First-principles data

With r²SCAN+rVV10, we obtain for a (001) slab of orthorhombic Sc2Te (space group Pnma) a vacuum work function of 3.64 eV.
Calculations on Mn_Sb in monoclinic Sb2S3 (antimony sulfide) (space group C2/m) (site 4i at 0.25 0 0.68) with DFT-HSE06 yield a (0/-) acceptor level above the valence band of 0.17 eV, a (0/-) acceptor level below the conduction band of 1.59 eV, a (-/3-) transition level above the valence band of 1.64 eV and a (-/3-) transition level below the conduction band of 0.12 eV.
With DFT-HSE06, we obtain for the Te_Si–Sb_Si complex in diamond cubic silicon (space group Fd-3m) an E_bind for p-type limit, EF = Ev (> 0 is attractive) of -1.03 eV, an E_bind for EF = Ev + Eg/2 (> 0 is attractive) of -0.22 eV, an E_bind for n-type limit, EF = Ec (> 0 is attractive) of 0.47 eV and an E_bind for neutral defects (> 0 is attractive) of 0.47 eV.
With DFT-r2SCAN, we obtain for orthorhombic BaSn2O3 (space group Cmcm) a mean Ba Bader volume of 25.9 Å^3, a mean Sn Bader volume of 24.8 Å^3 and a mean O Bader volume of 16.5 Å^3.
Calculations on tetragonal MoZnGa2 (space group I4/mmm) with DFT-r2SCAN yield an electronic DOS at the Fermi energy of 0.087 per eV per atom.
With r²SCAN, for the best-conducting or the mean polarisation, we obtain for rhombohedral Y2Mn5Co12 (space group R-3m) (wavelength: 633, thickness: 10) a lowest plasmon excitation energy (polarization-averaged or polarized along the best-conducting direction) of 8.52 eV.
Calculations on monoclinic BaSr2CoF8 (space group P2/m) with r²SCAN+U yield a second-order elastic constant C46 of 3.7 GPa.
Calculations on rhombohedral CaMg3Ni8 (space group R3m) with r²SCAN + spin-orbit coupling yield a μ₀M_spin of 0.18 T.
Calculations on tetragonal PbO2 (lead(IV) oxide) (space group I41/amd) with DFT-r2SCAN yield a modulus of rigidity of 25.9 GPa, an elastic modulus of 72.1 GPa, a Poisson's coefficient ν of 0.39, a theoretical density of 8.27 g cm⁻³, a bulk modulus B of 112 GPa and a universal anisotropy index A^U of 1.6. In experiments on PbO2 (III), the bulk modulus is 223 GPa. In experiments on PbO2 (tetragonal, P42/mnm), the density is 9375 kg/m³ (293 K).
Calculations on YBiO4 (space group P2/c) with DFT-r2SCAN yield an average electron effective mass of 0.42 m₀.
Calculations on rhombohedral SrCo2Ga (space group R-3m) with DFT-r2SCAN yield an intraband plasma frequency of 4.42 eV, a square root of the mean-square Fermi velocity of 6.61 ×10⁵ m/s, a λ × ρ0 of 18.3 ×10⁻¹⁶ Ω m², a min. plasma freq. of 0.72 eV, a maximum plasma frequency of 5.39 eV and a ρλ along the most favorable axis of 12.4 ×10⁻¹⁶ Ω m².
Calculations on Pd5ZnIn4 (space group P4/mmm) with DFT-r2SCAN yield a shortest Pd–Zn bond length of 2.68 Å and a shortest Pd–In bond length of 2.81 Å.